[r²SCAN] tungsten trioxide (space group #46): net magnetic moment = 0.00 μB per formula unit
[r²SCAN+U] RuV2O5 (space group #13): net magnetic moment = 3.00 μB per formula unit
[DFT-LDA] CrFeTe2 (space group Imm2) (remark: another spin order may be lower): net magnetic moment = 5.79 μB per formula unit
[r²SCAN+rVV10] BaBi2 (space group #11): net magnetic moment = 0.00 μB per formula unit
[r²SCAN+U] CoMn(PO4)2 (space group P21/m): net magnetic moment = 0.00 μB per formula unit
[r²SCAN] LaPtB (space group #109): net magnetic moment = 0.00 μB per formula unit
[PBE+U] K2Sb2Fe2O7 (space group #164): net magnetic moment = 0.00 μB per formula unit
[r²SCAN] Re2GaAl (space group #99): net magnetic moment = 0.00 μB per formula unit